| Formula | Space group | Theory | Energy above the ground-state hull [meV per atom] | Cohesive energy E_c [eV per atom] | Mass per unit volume [g/cm³] |
|---|---|---|---|---|---|
| Ge₅F₁₂ | P2₁/c, no. 14 | r2SCAN+rVV10 | 6 | 4.17 | 4.07 |